Computed values

compound & symmetry & method & La 5d orbital occupancy per atom & normalized first moment of the occupied La 5d projected density of states about E$_{F}$ [eV] & La 4f orbital occupancy per atom & normalized first moment of the occupied La 4f projected density of states about E$_{F}$ [eV] & Ag 4d orbital occupancy per atom & normalized first moment of the occupied Ag 4d projected density of states about E$_{F}$ [eV] \\
\hline
Au$_{5}$Ag$_{2}$La$_{4}$ & #10 & r2SCAN & 2.2 & -2.58 & 0.2 & -2.43 & 9.8 & -5.14 \\